Computed values

Q: What does PBEsol give for Hf2WRu (space group P4/mmm)?
A: The product of resistivity and electron mean free path, averaged over directions is 7.302 10⁻¹⁶ Ω m², the resistivity–mean free path product in the basal plane is 6.727 10⁻¹⁶ Ω m², the out-of-plane (c-axis) ρλ product is 8.809 10⁻¹⁶ Ω m², the Hill-averaged Poisson ratio is 0.309, the polycrystalline longitudinal elastic wave velocity v_l is 4.529 km/s and the transverse acoustic velocity v_T in polycrystalline form is 2.382 km/s.